According to r²SCAN, Pt6Cu5 (P1, no. 1) has a DOS within ~0.4 eV of E_F of 0.703 states/eV per atom.